Simulation summary

- NaNp2F8 in P-1: r²SCAN+U free-carrier plasma frequency 0.46 eV, root mean square (RMS) electron velocity on the Fermi surface 0.37 ×10⁵ m/s, product of resistivity and mean free path 93.1 ×10⁻¹⁶ Ω m², minimum plasma frequency 0.20 eV, max. plasma freq. 0.65 eV, resistivity scaling figure of merit ρλ for the best axis 48.6 ×10⁻¹⁶ Ω m²
- Cu2SnS3 in Cmc21: HSE06 + spin-orbit coupling intrinsic electron or hole concentration at 600 K 2.3e+16 per cm³, intrinsic electron or hole concentration at 900 K 5.2e+17 per cm³
- Mg8B5N10I in Imma: r2SCAN (remark: without LO-TO splitting) highest Γ-point phonon frequency 1844 cm^-1
- beta-gallium(III) oxide, lead replacing gallium, site 4i at 0.34 0 0.19: r²SCAN with HSE06 band edges emission FWHM at 300 K for hole capture in charge state 0 0.69 eV